Computed values

With r2SCAN, we obtain for Li2ZnW2O8 in P-1 a one-dimensional r.m.s. amplitude of vibration of lithium atoms at 298 K of 0.118 angstrom, a one-dimensional r.m.s. amplitude of vibration of zinc atoms at 298 K of 0.093 angstrom, a one-dimensional r.m.s. amplitude of vibration of tungsten atoms at 298 K of 0.065 angstrom and a one-dimensional r.m.s. amplitude of vibration of oxygen atoms at 298 K of 0.084 angstrom.

With r²SCAN+rVV10, we obtain for francisite-type BiCu₃O₂(SeO₃)₂I a one-dimensional r.m.s. amplitude of vibration of bismuth atoms at 298 K of 0.087 angstrom, a one-dimensional r.m.s. amplitude of vibration of copper atoms at 298 K of 0.101 angstrom, a one-dimensional r.m.s. amplitude of vibration of selenium atoms at 298 K of 0.093 angstrom, a one-dimensional r.m.s. amplitude of vibration of iodine atoms at 298 K of 0.118 angstrom and a one-dimensional r.m.s. amplitude of vibration of oxygen atoms at 298 K of 0.116 angstrom.

With r2SCAN, we obtain for CaMgZnF₆ in P-31c a one-dimensional r.m.s. amplitude of vibration of calcium atoms at 298 K of 0.088 angstrom, a one-dimensional r.m.s. amplitude of vibration of magnesium atoms at 298 K of 0.089 angstrom, a one-dimensional r.m.s. amplitude of vibration of zinc atoms at 298 K of 0.090 angstrom and a one-dimensional r.m.s. amplitude of vibration of fluorine atoms at 298 K of 0.109 angstrom.

With r²SCAN+rVV10, we obtain for CsDyZnTe3 in Cmcm a one-dimensional r.m.s. amplitude of vibration of cesium atoms at 298 K of 0.158 angstrom, a one-dimensional r.m.s. amplitude of vibration of dysprosium atoms at 298 K of 0.114 angstrom, a one-dimensional r.m.s. amplitude of vibration of zinc atoms at 298 K of 0.132 angstrom and a one-dimensional r.m.s. amplitude of vibration of tellurium atoms at 298 K of 0.115 angstrom.

With r²SCAN+rVV10, we obtain for C₄H₆CdO₂S₄ in C2/c a one-dimensional r.m.s. amplitude of vibration of cadmium atoms at 298 K of 0.168 angstrom, a one-dimensional r.m.s. amplitude of vibration of hydrogen atoms at 298 K of 0.243 angstrom, a one-dimensional r.m.s. amplitude of vibration of carbon atoms at 298 K of 0.149 angstrom, a one-dimensional r.m.s. amplitude of vibration of oxygen atoms at 298 K of 0.152 angstrom and a one-dimensional r.m.s. amplitude of vibration of sulfur atoms at 298 K of 0.145 angstrom.

With r2SCAN, we obtain for HfTi₂Pt₄Sb₄ in I-42m a one-dimensional r.m.s. amplitude of vibration of hafnium atoms at 298 K of 0.064 angstrom, a one-dimensional r.m.s. amplitude of vibration of titanium atoms at 298 K of 0.070 angstrom, a one-dimensional r.m.s. amplitude of vibration of platinum atoms at 298 K of 0.071 angstrom and a one-dimensional r.m.s. amplitude of vibration of antimony atoms at 298 K of 0.072 angstrom.

With r²SCAN+rVV10, we obtain for Tl₄HgBr₆ in P4/mnc a one-dimensional r.m.s. amplitude of vibration of thallium atoms at 298 K of 0.185 angstrom, a one-dimensional r.m.s. amplitude of vibration of mercury atoms at 298 K of 0.185 angstrom and a one-dimensional r.m.s. amplitude of vibration of bromine atoms at 298 K of 0.153 angstrom.

With r2SCAN, we obtain for NaCd2Zn2P3 in R-3m a one-dimensional r.m.s. amplitude of vibration of sodium atoms at 298 K of 0.141 angstrom, a one-dimensional r.m.s. amplitude of vibration of cadmium atoms at 298 K of 0.127 angstrom, a one-dimensional r.m.s. amplitude of vibration of zinc atoms at 298 K of 0.114 angstrom and a one-dimensional r.m.s. amplitude of vibration of phosphorus atoms at 298 K of 0.109 angstrom.

Calculations on RbLaMo₂O₈ in P4/nnc with r2SCAN yield a one-dimensional r.m.s. amplitude of vibration of rubidium atoms at 298 K of 0.141 angstrom, a one-dimensional r.m.s. amplitude of vibration of lanthanum atoms at 298 K of 0.083 angstrom, a one-dimensional r.m.s. amplitude of vibration of molybdenum atoms at 298 K of 0.087 angstrom and a one-dimensional r.m.s. amplitude of vibration of oxygen atoms at 298 K of 0.116 angstrom.

With r2SCAN, we obtain for Ba₇CaIr₂O₁₂ in R32 a one-dimensional r.m.s. amplitude of vibration of barium atoms at 298 K of 0.086 angstrom, a one-dimensional r.m.s. amplitude of vibration of calcium atoms at 298 K of 0.081 angstrom, a one-dimensional r.m.s. amplitude of vibration of iridium atoms at 298 K of 0.063 angstrom and a one-dimensional r.m.s. amplitude of vibration of oxygen atoms at 298 K of 0.092 angstrom.

With r2SCAN, we obtain for SrGa₂O₄ in P2₁/c a one-dimensional r.m.s. amplitude of vibration of strontium atoms at 298 K of 0.093 angstrom, a one-dimensional r.m.s. amplitude of vibration of gallium atoms at 298 K of 0.079 angstrom and a one-dimensional r.m.s. amplitude of vibration of oxygen atoms at 298 K of 0.103 angstrom.

With r²SCAN+rVV10, we obtain for Rb₂CoSe₂ in Ibam a one-dimensional r.m.s. amplitude of vibration of rubidium atoms at 298 K of 0.156 angstrom, a one-dimensional r.m.s. amplitude of vibration of cobalt atoms at 298 K of 0.129 angstrom and a one-dimensional r.m.s. amplitude of vibration of selenium atoms at 298 K of 0.140 angstrom.

Calculations on KLaSi(CN2)4 in P21212 with r2SCAN yield a one-dimensional r.m.s. amplitude of vibration of potassium atoms at 298 K of 0.180 angstrom, a one-dimensional r.m.s. amplitude of vibration of lanthanum atoms at 298 K of 0.087 angstrom, a one-dimensional r.m.s. amplitude of vibration of silicon atoms at 298 K of 0.094 angstrom, a one-dimensional r.m.s. amplitude of vibration of carbon atoms at 298 K of 0.116 angstrom and a one-dimensional r.m.s. amplitude of vibration of nitrogen atoms at 298 K of 0.138 angstrom.

With r2SCAN, we obtain for RhAsS in Pca2₁ a one-dimensional r.m.s. amplitude of vibration of rhodium atoms at 298 K of 0.053 angstrom, a one-dimensional r.m.s. amplitude of vibration of arsenic atoms at 298 K of 0.057 angstrom and a one-dimensional r.m.s. amplitude of vibration of sulfur atoms at 298 K of 0.060 angstrom.

With r²SCAN+U, we obtain for InV(PO₄)₂ in C2/m a one-dimensional r.m.s. amplitude of vibration of indium atoms at 298 K of 0.074 angstrom, a one-dimensional r.m.s. amplitude of vibration of vanadium atoms at 298 K of 0.065 angstrom, a one-dimensional r.m.s. amplitude of vibration of phosphorus atoms at 298 K of 0.063 angstrom and a one-dimensional r.m.s. amplitude of vibration of oxygen atoms at 298 K of 0.082 angstrom.

Calculations on α-B₆O with r2SCAN yield a one-dimensional r.m.s. amplitude of vibration of boron atoms at 298 K of 0.054 angstrom and a one-dimensional r.m.s. amplitude of vibration of oxygen atoms at 298 K of 0.055 angstrom.

Calculations on perovskite CuSeO₃ in Pnma with r2SCAN yield a one-dimensional r.m.s. amplitude of vibration of copper atoms at 298 K of 0.089 angstrom, a one-dimensional r.m.s. amplitude of vibration of selenium atoms at 298 K of 0.076 angstrom and a one-dimensional r.m.s. amplitude of vibration of oxygen atoms at 298 K of 0.094 angstrom.

Calculations on Cs₂LiVS₄ in Fddd with r²SCAN+rVV10 yield a one-dimensional r.m.s. amplitude of vibration of cesium atoms at 298 K of 0.179 angstrom, a one-dimensional r.m.s. amplitude of vibration of lithium atoms at 298 K of 0.172 angstrom, a one-dimensional r.m.s. amplitude of vibration of vanadium atoms at 298 K of 0.129 angstrom and a one-dimensional r.m.s. amplitude of vibration of sulfur atoms at 298 K of 0.157 angstrom.

Calculations on SrBiO₂(NO₃) in Cm with r2SCAN yield a one-dimensional r.m.s. amplitude of vibration of strontium atoms at 298 K of 0.102 angstrom, a one-dimensional r.m.s. amplitude of vibration of bismuth atoms at 298 K of 0.095 angstrom, a one-dimensional r.m.s. amplitude of vibration of nitrogen atoms at 298 K of 0.129 angstrom and a one-dimensional r.m.s. amplitude of vibration of oxygen atoms at 298 K of 0.167 angstrom.

With r²SCAN+rVV10, we obtain for Ga4SnSb2Te in I-42m a one-dimensional r.m.s. amplitude of vibration of gallium atoms at 298 K of 0.114 angstrom, a one-dimensional r.m.s. amplitude of vibration of tin atoms at 298 K of 0.108 angstrom, a one-dimensional r.m.s. amplitude of vibration of antimony atoms at 298 K of 0.104 angstrom and a one-dimensional r.m.s. amplitude of vibration of tellurium atoms at 298 K of 0.102 angstrom.

Calculations on Sr₃Al₃Ge₂SbO₁₄ in P321 with r2SCAN yield a one-dimensional r.m.s. amplitude of vibration of strontium atoms at 298 K of 0.084 angstrom, a one-dimensional r.m.s. amplitude of vibration of aluminum atoms at 298 K of 0.072 angstrom, a one-dimensional r.m.s. amplitude of vibration of germanium atoms at 298 K of 0.071 angstrom, a one-dimensional r.m.s. amplitude of vibration of antimony atoms at 298 K of 0.063 angstrom and a one-dimensional r.m.s. amplitude of vibration of oxygen atoms at 298 K of 0.093 angstrom.

With r2SCAN, we obtain for GaP in P42/mnm a one-dimensional r.m.s. amplitude of vibration of gallium atoms at 298 K of 0.088 angstrom and a one-dimensional r.m.s. amplitude of vibration of phosphorus atoms at 298 K of 0.084 angstrom.

With r2SCAN, we obtain for SrCaF2 in R-3m a one-dimensional r.m.s. amplitude of vibration of strontium atoms at 298 K of 0.103 angstrom, a one-dimensional r.m.s. amplitude of vibration of calcium atoms at 298 K of 0.112 angstrom and a one-dimensional r.m.s. amplitude of vibration of fluorine atoms at 298 K of 0.114 angstrom.

Calculations on AgZnCrF₆ in P-31c with r²SCAN+U yield a one-dimensional r.m.s. amplitude of vibration of silver atoms at 298 K of 0.126 angstrom, a one-dimensional r.m.s. amplitude of vibration of zinc atoms at 298 K of 0.118 angstrom, a one-dimensional r.m.s. amplitude of vibration of chromium atoms at 298 K of 0.106 angstrom and a one-dimensional r.m.s. amplitude of vibration of fluorine atoms at 298 K of 0.138 angstrom.

With r2SCAN, we obtain for BaYGe4N7 in P63mc a one-dimensional r.m.s. amplitude of vibration of barium atoms at 298 K of 0.085 angstrom, a one-dimensional r.m.s. amplitude of vibration of yttrium atoms at 298 K of 0.062 angstrom, a one-dimensional r.m.s. amplitude of vibration of germanium atoms at 298 K of 0.058 angstrom and a one-dimensional r.m.s. amplitude of vibration of nitrogen atoms at 298 K of 0.082 angstrom.

With r2SCAN, we obtain for SrCaF₄ in R-3m a one-dimensional r.m.s. amplitude of vibration of strontium atoms at 298 K of 0.080 angstrom, a one-dimensional r.m.s. amplitude of vibration of calcium atoms at 298 K of 0.086 angstrom and a one-dimensional r.m.s. amplitude of vibration of fluorine atoms at 298 K of 0.100 angstrom.